DFT results

| Crystal | Symmetry | Functional | Result |
|---|---|---|---|
| Ti8V | I4/mmm, no. 139 | MACE-MPA-0 (machine-learned potential) | unit cell volume (18 atoms) 298.3 Å³ |
| MgScGa | P6_3/mmc, no. 194 | HSE06 | cell volume V (6 atoms) 115.9 Å³; volume per atom 19.31 Å³ |
| Nb2MoAlC2 | P6_3mc, no. 186 | rev-vdW-DF2 | unit-cell volume 156.0 Å³; number of atoms in the cell 12; volume per atom 13.00 Å³ |
| hafnium titanate | P2/c, no. 13 | SevenNet-l3i5 (machine-learned potential) | cell volume 155.4 Å³; number of atoms in the cell 12 |
| RbK2Cu3As2 | R-3m, no. 166 | r²SCAN | unit cell volume (hexagonal axes, 24 atoms) 601.4 Å³ |
| cubic perovskite silver tantalate | - | SOGGA | unit cell volume 61.54 Å³; number of atoms in the cell 5; volume per atom 12.31 Å³ |
| Ca2Au2BiSb | Pm | r²SCAN+rVV10 | cell volume V (Z = 4) 628.3 Å³ |
| KCs2F3 | I4/mmm | HSE06 | volume of the conventional unit cell (Z = 2) 397.0 Å³ |